First-principles data

Calculations on Pt7Ni (Fm-3m) with MACE-MPA-0 (machine-learned potential) yield a unit cell volume of 486.5 Å³ and a number of formula units Z of 4.